DFT results

Ba3InNb2O9 [#164] by HSE06 hybrid DFT → sizes of the largest moments within atomic spheres (Nb) 0.23 μB
Ca2Pt4ZnAl3 [P-4m2] by r2SCAN meta-GGA → permittivity at 633 nm (ε1) -11, permittivity at 633 nm (ε2) 16
Mn(H2PO4)2·4H2O [#2] by r²SCAN+U+rVV10 → electron density of states mass 0.50 m_e, effective density of conduction states at 300 K 8.9e+18 per cm³, distance to the next conduction band of its spin 1.24 eV, hole density of states mass 25 m_e, effective density of valence states at 300 K 3.1e+21 per cm³, distance to the next valence band of its spin 0.13 eV
Sc3ZnC [#221] by DFT-LDA (remark: without LO-TO splitting) → highest zone-center phonon frequency 411 cm⁻¹
lithium metavanadate [#148], temperature: 900, bands: hse06, carriers: electrons, doping: 19 by strained cells' stresses (r²SCAN) → longitudinal modulus, as AMSET was given it 175 GPa
MgV5O12 [P1] by HSE06 hybrid DFT → sizes of the largest moments within atomic spheres (V) 0.79 μB, sizes of the largest moments within atomic spheres (O) 0.10 μB
Be3TeSe2 [#144] by DD-RSH-CAM with spin-orbit coupling → theoretical excess of the least direct gap over the band gap by DD-RSH-CAM 0.43 eV
C28H40O2 [P-1] by r²SCAN+rVV10 shifted to the HSE06 gap → refractive index at long wavelengths 1.97, electronic permittivity 3.86, birefringence at long wavelengths 0.975, birefringence at 589 nm 5.230, onset of direct absorption at 1 per μm 2.10 eV
zinc-blende cadmium(II) selenide, (100) face by r²SCAN+rVV10 → surface energy 0.58 J/m²
Tb2Ni2Sn [#71] by r2SCAN meta-GGA → bulk modulus 97 GPa
LiThNSe [R-3m] by MACE-MPA-0+D3(BJ) (machine-learned potential) → bulk modulus 91 GPa
Zr4Ti2MoBi [#38] by HSE06 hybrid DFT → density of states within about 0.2 eV of the Fermi level 0.484 states/eV per atom